DFT results

FrNiGaF6 (Imma) | r²SCAN+U | main component V_zz of the EFG tensor at Fr 2.27 ×10²¹ V/m² | quadrupole asymmetry parameter for francium 0.12 | main component V_zz of the EFG tensor at Ni -3.91 ×10²¹ V/m² | quadrupole asymmetry parameter for nickel 0.04 | absolute value of eQV_zz/h at the nickel nucleus 15.3 MHz | frequency of the uppermost Ni NQR line 7.66 MHz
Ti4O3N (Pm-3m, No. 221) | r2SCAN | reflectivity (450 nm) 78 % | reflectivity (550 nm) 83 % | reflectivity (633 nm) 82 % | reflectivity (650 nm) 81 %
ordered SrTa0.5Nb0.5F7 (Pm, No. 6), -1.5% equibiaxial strain in (001) | r2SCAN | frequency of the lowest Γ-point optical mode (negative values denote imaginary frequencies) 37.36 cm⁻¹ | mean electronic dielectric constant ε_∞ 2.455 | n_∞ (orientational average) 1.567
Ti2RhIrAs2 (Pm), C on As's site, site 1b at 0.12 0.5 0.88 | r²SCAN with HSE06 band edges (remark: further charges may be stable) | emission linewidth at 300 K for electron capture by the 0 charge state 0.36 eV
W5NiIr6 (Immm, No. 71) | r2SCAN | imaginary part of the interband dielectric function at 0.5 eV 110 | imaginary part of the interband dielectric function at 0.75 eV 75 | imaginary part of the interband dielectric function at 1 eV 63 | imaginary part of the interband dielectric function at 1.25 eV 51 | imaginary part of the interband dielectric function at 1.5 eV 47 | imaginary part of the interband dielectric function at 2 eV 36
C5H5N5O (P21/c) | r²SCAN+SOC | VB spin splitting 0.00 meV | α (VB spin splitting) 0.00 eV Å | spin splitting Δ_CB 0.00 meV | spin-splitting coefficient α_CB 0.00 eV Å
Pb7O4(BO3)Br3 (C2/c, No. 15) | r²SCAN0 | theoretical smallest direct gap 3.90 eV
defect chalcopyrite zinc gallium sulfide, Ga-on-Zn antisite defect, at the defect's most favorable μ limit | r²SCAN with HSE06 band edges | formation energy E_f of the defect with charge +1 for a Fermi level at the top of the valence band -1.95 eV | formation energy E_f of the defect with charge -1 for a Fermi level at the top of the valence band 4.36 eV | formation energy E_f of the defect with charge -2 for a Fermi level at the top of the valence band 8.50 eV | formation energy E_f of the defect with charge -3 for a Fermi level at the top of the valence band 12.18 eV
ordered Sn0.25Ge1.75C (P3m1, No. 156), uniaxially strained by +0.5% along [11-20] | PET-MAD-S 1.6 (machine-learned potential) (remark: without LO-TO splitting) | maximum zone-center phonon frequency (no LO-TO splitting) 704 cm⁻¹
chalcopyrite-type zinc tin antimonide, +1.5% equibiaxial strain in (110) | optB88-vdW | E_strain 3.601 meV atom⁻¹ | avg. in-plane stress (+ = tension) 1.212 GPa
SrPtN (P4/mmm, No. 123) | r2SCAN | plasma energy 5.38 eV | Fermi velocity v_F (rms) 8.34 ×10⁵ m/s | interconnect figure of merit ρλ 14.2 ×10⁻¹⁶ Ω m² | smallest intraband plasma frequency 1.85 eV | maximum plasma frequency 8.95 eV | product of resistivity and electron mean free path along the most favourable axis 5.18 ×10⁻¹⁶ Ω m²
Sr2AlRuO6 (Fm-3m) | r2SCAN | vibrational free energy at 50 K 64 meV atom⁻¹ | vibrational free energy at 100 K 63 meV atom⁻¹ | vibrational free energy at 200 K 54 meV atom⁻¹ | vibrational free energy at 298 K 37 meV atom⁻¹ | vibrational free energy at 600 K -50 meV atom⁻¹ | vibrational free energy at 1000 K -222 meV atom⁻¹